Calculated properties

Q: What does r²SCAN give for YFe4Ge6 (I-42m, #121)?
A: The energy above hull is 108 meV/atom, the cohesive energy is 4.31 eV/atom, the states at Fermi level is 0.09 per eV per atom, the unenhanced Sommerfeld coefficient is 2.4 mJ/(mol K²) and the density is 7.35 g/cm³.

Q: What does PBEsol+DMFT give for a (10-10)-oriented surface of Y2Rh3Si (P6_3/mmc, #194) (4.7 Å thick)?
A: The electronic heat capacity coefficient γ is 15.516 mJ/(mol K²).

Q: What does PBEsol+DMFT give for BaCrNiAs2 (I-4m2) (at 8 GPa)?
A: The electronic heat capacity coefficient γ is 28.965 mJ/(mol K²).

Q: What does PBEsol+DMFT give for CoNi3 (R-3m, #166)?
A: The electronic heat capacity coefficient γ is 70.84 mJ/(mol K²).

Task: estimate the r²SCAN result for YNiSi (Pnma).
Answer: isochoric heat capacity (50 K) 16.8 J/(mol K), isochoric heat capacity (100 K) 42.6 J/(mol K), isochoric heat capacity (200 K) 63.3 J/(mol K), isochoric heat capacity (298 K) 69.0 J/(mol K), isochoric heat capacity (600 K) 73.2 J/(mol K) and isochoric heat capacity (1000 K) 74.4 J/(mol K)

Task: estimate the PBEsol+DMFT result for CoNi5 (C2/m, #12) (ε_biax = +1% in the (001) plane).
Answer: electronic heat capacity coefficient γ 144.48 mJ/(mol K²)

Task: estimate the r²SCAN result for Er5Ga3 (P6_3/mcm, #193).
Answer: energy above hull 32 meV/atom, states at Fermi level 0.91 per eV per atom, unenhanced Sommerfeld coefficient 17.20 mJ/(mol K²), density 8.62 g/cm³ and net moment without 4f moments 0.83 μB per formula unit

Task: estimate the PBEsol+DMFT result for Ni6AlS2 (I4mm, #107).
Answer: electronic heat capacity coefficient γ 18.972 mJ/(mol K²)